DFT results

CHGNet 0.3.0 (machine-learned potential) run on sodium beryllium oxide Na₂Be₂O₃ in P2₁/c finished: unit cell volume (Z = 2) = 129.0 Å³, volume per atom = 9.214 Å³
GFN1-xTB (tight binding) run on gamma-CuI in F-43m finished: unit cell volume (8 atoms) = 237.4 Å³
r²SCAN+rVV10 run on sodium mercury tin telluride Na₂HgSnTe₄ in I4̄2m finished: unit cell volume (Z = 2) = 490.9 Å³, volume per atom = 30.68 Å³
HSE run on intermetallic CrRh in P4/mmm finished: unit cell volume = 24.77 Å³, number of atoms in the cell = 2
rSCAN run on B2 SiRu finished: unit cell volume (2 atoms) = 24.92 Å³
r²SCAN+rVV10 run on sodium strontium copper antimonide NaSrCu₂Sb₂ in P3̄m1 finished: unit cell volume (Z = 1) = 148.4 Å³
PBE+U run on gadolinium thallium oxide GdTlO₂ in Pnma finished: unit cell volume (Z = 4) = 293.1 Å³
r²SCAN+U run on KCuPO₄·H₂O in P2₁/c finished: unit cell volume = 476.8 Å³, number of formula units Z = 4